DFT results

Measurements on S (Fddd) find a refractive index of 2.038 (native sulphur). Within r2SCAN+rVV10 shifted to the HSE06 gap, S (sulphur) (space group No. 9) is found to have a n_b(589 nm) of 2.09, a n (λ = 589 nm, E at 5° to a) of 2.22 and a refractive index at 589 nm for light polarized nearly perpendicular to the ab plane of 2.50.
AsCuSr (space group No. 109) was studied in r2SCAN shifted to the HSE06 gap, where its ordinary refractive index at 589 nm equals 3.95 and its index of refraction along c at a wavelength of 589 nm equals 5.49.
CaBi4S7 (space group Cm) was studied in r2SCAN+rVV10 shifted to the HSE06 gap, where its principal index of refraction at λ = 589 nm with vibration direction 38° from c equals 3.52, its n (λ = 589 nm, E at 24° to a) equals 3.75 and its n_b(589 nm) equals 4.07.
Within r2SCAN+rVV10 shifted to the HSE06 gap, K2Se4SnSr (space group No. 121) is found to have an ordinary refractive index at 589 nm of 2.44 and an index of refraction along c at a wavelength of 589 nm of 2.50.
Within r2SCAN shifted to the HSE06 gap, CdGaPS (space group No. 160) is found to have an ordinary refractive index at 589 nm of 3.00 and an index of refraction along c at a wavelength of 589 nm of 2.89.
Co2Sb2ScV (space group No. 31) was studied in r2SCAN shifted to the HSE06 gap, where its refractive index for 589 nm light polarised parallel to the a-axis equals 5.83, its n_b(589 nm) equals 6.04 and its index of refraction along c at a wavelength of 589 nm equals 5.65.
Ca2GeTe3 (space group No. 71) was studied in r2SCAN+rVV10 shifted to the HSE06 gap, where its refractive index for 589 nm light polarised parallel to the a-axis equals 3.65, its n_b(589 nm) equals 3.13 and its index of refraction along c at a wavelength of 589 nm equals 3.48.
Within r2SCAN+U shifted to the HSE06 gap, CoGdO4Sr (space group No. 107) is found to have an ordinary refractive index at 589 nm of 2.30 and an index of refraction along c at a wavelength of 589 nm of 2.34.
Ca3ReH7 (space group P63/mmc) was studied in r2SCAN shifted to the HSE06 gap, where its ordinary refractive index at 589 nm equals 2.23 and its index of refraction along c at a wavelength of 589 nm equals 2.22.
Within r2SCAN+rVV10 shifted to the HSE06 gap, C3H5N3O8 (space group No. 36) is found to have a refractive index for 589 nm light polarised parallel to the a-axis of 1.69, a n_b(589 nm) of 1.71 and an index of refraction along c at a wavelength of 589 nm of 1.59.
Within r2SCAN+rVV10 shifted to the HSE06 gap, C8H6F3NO (space group No. 2) is found to have a principal index of refraction at λ = 589 nm with vibration direction 44° from c of 1.49, a n (λ = 589 nm, E at 31° to a) of 1.87 and a n(589 nm) at 32° from the b axis of 1.90.
Within r2SCAN+rVV10 shifted to the HSE06 gap, C11H12ClO4P (space group No. 2) is found to have a principal index of refraction at λ = 589 nm with vibration direction 11° from c of 1.56, a n (λ = 589 nm, E at 45° to a) of 1.83 and a n(589 nm) at 44° from the b axis of 1.98.
TlPb8O4Br9 (space group P4/n) was studied in r2SCAN+rVV10 shifted to the HSE06 gap, where its ordinary refractive index at 589 nm equals 2.37 and its index of refraction along c at a wavelength of 589 nm equals 2.33.
Within r2SCAN shifted to the HSE06 gap, LiBaMg2AlSi3O10F2 (space group P1) is found to have a n (λ = 589 nm, E at 25° to a) of 1.60, a n(589 nm) at 55° from the b axis of 1.60 and a refractive index at 589 nm for light polarized nearly perpendicular to the ab plane of 1.61.
Within r2SCAN+rVV10 shifted to the HSE06 gap, C22H8F14N2O4 (space group No. 2) is found to have a n (λ = 589 nm, E at 48° to a) of 1.48, a principal index of refraction at λ = 589 nm with vibration direction 27° from c of 1.99 and a n(589 nm) at 45° from the b axis of 2.09.
K3V2Br2F5 (space group I4/mmm) was studied in r2SCAN+U shifted to the HSE06 gap, where its ordinary refractive index at 589 nm equals 1.62 and its index of refraction along c at a wavelength of 589 nm equals 1.68.